When Ba5Se4S (Immm) is calculated with r2SCAN+rVV10 and r2SCAN, the strongest Raman line is 79 cm-1, the strongest Raman line percent of area is 33, the strongest Raman line efficiency is 2.3 ×10⁻⁹ per cm per sr, the total Raman efficiency is 6.9 ×10⁻⁹ per cm per sr and the mean electronic permittivity is 4.72. We ran r2SCAN on BaPd2S4 (No. 11) and found that its strongest Raman line is 173 cm-1, its strongest Raman line percent of area is 23, its strongest Raman line efficiency is 3000 ×10⁻⁹ per cm per sr, its total Raman efficiency is 13000 ×10⁻⁹ per cm per sr and its mean electronic permittivity is 8.98. When BaAsSe2 (C2) is calculated with r2SCAN+rVV10 and r2SCAN, the strongest Raman line is 228 cm-1, the strongest Raman line percent of area is 23, the strongest Raman line efficiency is 14000 ×10⁻⁹ per cm per sr, the total Raman efficiency is 59000 ×10⁻⁹ per cm per sr and the mean electronic permittivity is 7.03. When Cu4TiTe4 (I-42m) is calculated with r2SCAN, the strongest Raman line is 191 cm-1, the strongest Raman line percent of area is 50, the strongest Raman line efficiency is 21000 ×10⁻⁹ per cm per sr, the total Raman efficiency is 41000 ×10⁻⁹ per cm per sr and the mean electronic permittivity is 11.85.